Calculated properties

Co8Mn3Si5 in Pm-3m by r2SCAN => Im ε_inter at ħω = 3 eV 23, Im ε_inter at ħω = 5 eV 7.8